Calculated properties

We ran WC on C1b MnPtSb and found that its magnetic moment is 4.01 μB/formula unit.
We ran r2SCAN on CsK₂CoO₂ [I4/mmm] and found that its total spin moment per formula unit is 0.00 μB.
When SiSe (silicon monoselenide) [Cmc2₁] is calculated with r2SCAN+rVV10, the magnetic moment is 0.00 μB per formula unit.
When Rb4RhO4 [C2/m] is calculated with r2SCAN (remark: another spin order may be lower), the net moment per formula unit is 3.00 μB.
We ran r2SCANh on NbPO₅ (niobium oxyphosphate) [C2] and found that its net magnetic moment per formula unit is 0.00 μB.
We ran r2SCAN on KCuCrF₆ [P1̄] and found that its magnetic moment per formula unit is 2.00 μB.
We ran r2SCAN+rVV10 on Tl₂RhIrS₄ [R3̄m] and found that its net magnetic moment is 0.00 μB per formula unit.
We ran r2SCAN on Cu(SO₂)₂(PF₆)₂ [Fdd2] and found that its magnetic moment is 1.00 μB per formula unit.